Calculated properties

At the DFT (PBEsol) level, the (11-1) surface of CdZr4N6 (space group C2/m) shows a surface energy of 1.25 J/m2.
According to r²SCAN+U shifted to the HSE06 gap, KLiVF6 (space group C2) has a refractive index at 589 nm (at 43° from a) of 1.47, a refractive index at 589 nm (at 43° from c) of 1.49 and a refractive index at 589 nm (along b) of 1.49.